1. tetragonal RhPt2Zn3 [P4/mmm]: PBEsol bulk elastic modulus 204 GPa
2. tetragonal Ca2AuAl7 [P-4m2]: MACE-MPA-0 (machine-learned potential) bulk elastic modulus 61 GPa
3. Ge2SiAs3 [C2/m]: r2SCAN+D4 bulk elastic modulus 31 GPa
4. cubic molybdenum(III) fluoride (MoF3) [Pm-3m]: r2SCAN+U+rVV10 bulk elastic modulus 104 GPa
5. orthorhombic VCoNi2 [Amm2]: r2SCAN bulk elastic modulus 220 GPa
6. hexagonal La3NiPd2Sn3 [P-62m]: r2SCAN bulk elastic modulus 87 GPa
7. monoclinic Sr2Co2Ge2N [C2/m]: r2SCAN bulk elastic modulus 62 GPa
8. SrZnIn3 [Fmm2]: r2SCAN bulk elastic modulus 48 GPa